First-principles data

CGe4Si7 (Cm) was studied in LDA, where its cell volume V (24 atoms) equals 440.7 Å³.
Al2RbCsCl6 (F-43m) was studied in PET-OMat-S (machine-learned potential), where its cell volume V equals 1172 Å³, its number of formula units Z equals 4 and its volume per atom equals 29.30 Å³.